With PBEsol+DMFT, we obtain for a neutral iron interstitial (Fe(i)) in Fe2 Na2 O1 Se2 [I4/mmm] (simulation box of 35 atoms) a maximum long-time d-shell magnetic moment in the paramagnetic phase of 3.445 Bohr magnetons and a highest instantaneous on-site magnetic moment of the d electrons of 3.509 Bohr magnetons.
With r²SCAN+SOC, we obtain for conduction electrons in Bi1 Ga1 O5 Zr1 [C2/c] a peak relaxation-time-normalized power factor at 300 K of 12 ×10¹⁰ W/(m K² s), a peak relaxation-time-normalized power factor at 600 K of 26 ×10¹⁰ W/(m K² s) and a peak relaxation-time-normalized power factor at 900 K of 35 ×10¹⁰ W/(m K² s).
Calculations on Cu1 Ge4 Pd3 Sr2 [P-4m2] with r2SCAN yield a number of 4d electrons per palladium atom in filled states of 9.3, an occupied Pd 4d band center relative to the Fermi level of -3.57 eV, a number of 3d electrons per copper atom in filled states of 9.7, an occupied Cu 3d band center relative to the Fermi level of -3.18 eV, a number of 4s electrons per germanium atom in filled states of 1.6 and an occupied Ge 4s band center relative to the Fermi level of -8.60 eV.
Calculations on Co2Fe3V(PO4)6 [P1] with r²SCAN+U yield a bandgap pressure coefficient αP of -22.8 meV/GPa, a calculated ∂Eg/∂(ln V) of 3.22 eV, a calculated volume deformation potential of the minimum direct band gap of 3.17 eV, a d(log moment)/d(log volume) of 0.04 and a bulk modulus −V(∂P/∂V) of 142 GPa.
With r2SCAN, we obtain for tantalum nitride (TaN) [P-62m] (ε_biax = -1.6% in the (0001) plane) a lowest optical-branch frequency at the BZ center (negative for an imaginary mode) of 151.9 1/cm.
Calculations on conduction electrons in Al1 Cu1 Se4 Zn2 [I-42m] with r²SCAN+SOC yield a Seebeck coefficient S at T = 300 K and doping concentration 1e+18 cm⁻³ of -245 μV/K, a Seebeck coefficient S at T = 300 K and doping concentration 1e+19 cm⁻³ of -89 μV/K and a Seebeck coefficient S at T = 300 K and doping concentration 1e+20 cm⁻³ of -24 μV/K.
With r2SCAN, we obtain for Lu1 Ni5 Sn1 [Pnma] a total spin magnetic moment with spin-orbit coupling of 1.09 μB per formula unit.
With r2SCAN, we obtain for the (331) surface of lead fluoride (PbF2) [Fm-3m] (F-terminated, with Pb beneath) a F surface-atom displacement along the outward normal, referenced to the slab center of -0.23 angstrom.
Calculations on Mn1 Pd7 [Fm-3m] with r2SCAN yield a one-dimensional rms displacement of Mn atoms at 0 K of 0.045 angstrom and a one-dimensional rms displacement of Pd atoms at 0 K of 0.036 angstrom.
With r2SCAN, we obtain for the Pt(4f) photoemission peak of Pt12 Si5 [I4/m] (reference: platinum, in space group 225) a BE relative to EF of 71.83 eV, a core-level shift (CLS) of 0.76 eV, an initial-state contribution to the binding energy shift of 0.16 eV and a screening contribution to ΔEB of 0.60 eV.
With PBEsol, we obtain for Co2 Ga1 Sc3 [P4/mmm] (ferromagnetic order) a density of electronic states g(E) within roughly 0.4 eV on either side of the Fermi level of 0.562 states/eV per atom, a degree of spin polarisation around EF of 11.57 % and a maximum site-projected spin moment of 0.499 Bohr magnetons.
Calculations on bulk Janus 3R-molybdenum sulfide selenide with r²SCAN+rVV10 yield a bulk elastic modulus of 54 GPa.